Calculated properties

Li6Mg5In4Cl20 [No. 139] | r2SCAN | electronic permittivity by r2SCAN: 3.31
CaSnP2Se6 [No. 2] | r2SCAN | electronic permittivity by r2SCAN: 8.03
CsTl3I4 [No. 65] | r2SCAN | electronic permittivity by r2SCAN: 4.50
Pb2CdO2Br2 [No. 12] | r2SCAN | electronic permittivity by r2SCAN: 4.96
Sr2MgPoO6 [P21/c] | r2SCAN | electronic permittivity by r2SCAN: 4.02
monoclinic Ba2BiSbO6 | r2SCAN | electronic permittivity by r2SCAN: 4.90
ordered Cs0.5Li0.5F [No. 15] | r2SCAN | electronic permittivity by r2SCAN: 2.21
Sb2(AsO4)(PO4) [No. 2] | r2SCAN | electronic permittivity by r2SCAN: 3.56